Calculated properties

| formula | symmetry | case | theory | result |
|---|---|---|---|---|
| rhombohedral bismuth(III) iodide | R-3, No. 148 | substitutional lead on the bismuth site, in equilibrium with the phases into which the crystal would decompose | r²SCAN+rVV10 with HSE06 band edges | defect formation energy of the -1 charge state for EF at the valence band edge 2.02 eV |
| InGa4AlN6 | Pmm2 | - | DFT (r2SCAN) | threshold energy for strong absorption (10 per micrometer) 3.422 eV; reflectance at 589 nm 19.86 %; index of refraction at 589 nm 2.588; k at 589 nm 0.210; index of refraction at 193 nm 2.818; k at 193 nm 1.137 |
| rubidium niobium chloride (Rb2NbCl6) | I4/mmm, No. 139 | - | r²SCAN+rVV10 | hole effective mass in the ab plane 38 m_e |
| Fe5Ni4 | I4/mmm | - | DFT (r2SCAN) | maximum magnetic moment on an individual atom 3.00 μ_B; Js 1.95 T; abs((N_↑ − N_↓)/(N_↑ + N_↓)) at EF 32 %; magnetic energy difference ΔE = E_other − EFM (lowest-energy other order) 103 meV per magnetic atom |
| Lu3Y13O24 | C2 | - | r²SCAN shifted to the HSE06 gap | long-wavelength refractive index 1.89; optical dielectric constant 3.58; index of refraction at 589 nm 1.92; long-wavelength birefringence 0.001; optical anisotropy Δn (589 nm) 0.002; reciprocal dispersive power 46 |
| BaPF7 | P-1, No. 2 | positive charge carriers (holes) | HSE06+SOC | thermoelectric power at room temperature and a carrier density of 1e+18 cm⁻³ 718 μV K⁻¹; thermoelectric power at room temperature and a carrier density of 1e+19 cm⁻³ 520 μV K⁻¹; thermoelectric power at room temperature and a carrier density of 1e+20 cm⁻³ 320 μV K⁻¹; thermoelectric power at room temperature and a carrier density of 1e+21 cm⁻³ 107 μV K⁻¹ |
| calcium hafnium tantalum nitride (Ca3HfTa3N8) | R-3m, No. 166 | - | DFT (r2SCAN) | density of states at the Fermi energy 0.15 per eV per atom |
| aluminum vanadium sulfide (AlV4S8) | F-43m, No. 216 | - | r²SCAN+rVV10 | site-resolved spin magnetic moment of V 1.15 μ_B |
| LiSbS2 | C2/c, No. 15 | - | DFT (r2SCAN) | ε(0) 76.4 |
| intermetallic PtAgAu14 | Amm2, No. 38 | - | DFT (r2SCAN) | distance between the nearest silver and gold atoms 2.87 Å; closest Au–Au contact distance 2.87 Å; distance between the nearest platinum and gold atoms 2.88 Å |
| CaYMo2O8 | I-4 | - | r²SCAN+U | EFG tensor eigenvalue Vzz for Ca -1.43 ×10²¹ V/m²; ηQ(Ca) 0.00; abs(CQ) for Ca 1.41 MHz; highest-frequency Ca NQR line 0.301 MHz; EFG tensor eigenvalue Vzz for Y 3.25 ×10²¹ V/m²; ηQ(Y) 0.00 |
| C7H3N2NaO6 | P3_121, No. 152 | - | r²SCAN+rVV10 shifted to the HSE06 gap | long-wavelength refractive index 1.78; optical dielectric constant 3.15; index of refraction at 589 nm 1.83; long-wavelength birefringence 0.061; optical anisotropy Δn (589 nm) 0.074; reciprocal dispersive power 19 |